Calculated properties

## monoclinic W₅Ta₄ (C2/m)
DFT-PBEsol results
conventional cell volume: 295.7 Å³
number of atoms in the cell: 18

## Ti2Ta2Si3Ge (Pmm2)
MACE-MPA-0 (machine-learned potential) results
conventional cell volume: 126.8 Å³
number of formula units Z: 1
volume per atom: 15.85 Å³

## hexagonal InNbC₂ (P6₃mc)
DFT-PBE results
conventional cell volume: 125.1 Å³
number of atoms in the cell: 8

## cubic ordered Cd₀.₇₅Hg₀.₂₅Se (P4̄3m)
DFT (LDA) results
conventional cell volume: 221.5 Å³
number of atoms in the cell: 8

## monoclinic ordered InP₀.₈₇₅As₀.₁₂₅ (Cm)
DFT-r2SCAN results
conventional cell volume: 834.0 Å³
number of atoms in the cell: 32
volume per atom: 26.06 Å³

## hexagonal ordered LaI₀.₅Br₀.₅ (P6̄m2)
r2SCAN+rVV10 results
conventional cell volume (4 atoms): 121.7 Å³

## monoclinic PbMgSnHgTe₄ (P2/m)
DFT (LDA) results
conventional cell volume: 230.1 Å³
number of atoms in the cell: 8

## Cs2CrF5 (P4/mmm)
HISS results
conventional cell volume: 174.3 Å³
number of atoms in the cell: 8

## pyrochlore yttrium pyrogermanate
DFT-HSE06 results
conventional cell volume: 968.9 Å³
number of atoms in the cell: 88

## tetragonal Br (bromine) (I4/mmm)
vdW-DF3-opt1 results
conventional cell volume (2 atoms): 55.54 Å³

## MgTe (Fm-3m)
DFT-PBEsol results
conventional cell volume (Z = 4): 206.0 Å³
volume per atom: 25.74 Å³

## tetragonal VNi₂Al₃ (P4/mmm)
DFT-r2SCAN results
conventional cell volume: 75.04 Å³
number of atoms in the cell: 6

## MnP-type iron arsenide (Pnma)
DFT-r2SCAN results
conventional cell volume (Z = 4): 112.1 Å³

## orthorhombic SiTeO₄ (Cmmm)
SevenNet-l3i5 (machine-learned potential) results
conventional cell volume (Z = 2): 131.4 Å³

## I-copper tungsten sulfide (I4̄2m)
DFT (LDA) results
conventional cell volume: 273.0 Å³
number of atoms in the cell: 14
volume per atom: 19.50 Å³

## LuAgPF (R3m)
PBE+D3(BJ) results
conventional cell volume (hexagonal axes): 196.5 Å³
number of formula units Z: 3

## monoclinic Rb₂Li₂PbO₄ (C2/m)
DFT-r2SCAN results
conventional cell volume (18 atoms): 259.9 Å³

## HgZnAsI (P3m1)
PET-MAD-S 1.6+D3(BJ) (machine-learned potential) results
conventional cell volume: 115.6 Å³
number of formula units Z: 1

## hexagonal Zr₂Pt₂GaAl (P6̄m2)
SG4 results
conventional cell volume: 100.7 Å³
number of atoms in the cell: 6

## hexagonal InGaO₃ (P6₃/mmc)
MACE-MPA-0+D3(BJ) (machine-learned potential) results
conventional cell volume: 118.0 Å³
number of formula units Z: 2

## H4SnNCl3 (R3)
rev-vdW-DF2 results
conventional cell volume (hexagonal axes, 27 atoms): 509.2 Å³

## tetragonal TaRu₂RhAl₂ (P4mm)
DFT-PBEsol results
conventional cell volume (Z = 1): 84.87 Å³
volume per atom: 14.14 Å³

## cubic WRu₂Li (Fm3̄m)
r2SCAN-L results
conventional cell volume (Z = 4): 219.8 Å³
volume per atom: 13.74 Å³

## tetragonal Li₄CaN₂ (I4₁/amd)
MACE-MPA-0 (machine-learned potential) results
conventional cell volume (28 atoms): 359.1 Å³

## triclinic MgInAlSe₃S (P1)
DFT-PBEsol results
conventional cell volume: 181.4 Å³
number of formula units Z: 1

## trigonal Y₂O₂Te (yttrium oxytelluride) (P3̄m1)
r2SCAN+rVV10 results
conventional cell volume (5 atoms): 94.10 Å³
volume per atom: 18.82 Å³

## rhombohedral MgLuPd₄In₂ (R3̄m)
DFT-r2SCAN results
conventional cell volume (hexagonal axes, 24 atoms): 423.1 Å³

## AlCrF6 (R-3)
r2SCAN+U results
conventional cell volume (hexagonal axes): 268.8 Å³
number of atoms in the cell: 24
volume per atom: 11.20 Å³

## tetragonal CuAgZnGeS₄ (I4̄)
r2SCAN0 results
conventional cell volume: 319.6 Å³
number of atoms in the cell: 16
volume per atom: 19.97 Å³

## cubic Ta (tantalum) (Im3̄m)
PET-MAD-S 1.6 (machine-learned potential) results
conventional cell volume: 36.25 Å³
number of atoms in the cell: 2

## monoclinic Cu₂CdGeSSe₃ (Cm)
BEEF-vdW results
conventional cell volume: 377.8 Å³
number of formula units Z: 2
volume per atom: 23.61 Å³

## tetragonal CoCu (P4/mmm)
DFT-r2SCAN results
conventional cell volume: 22.50 Å³
number of formula units Z: 1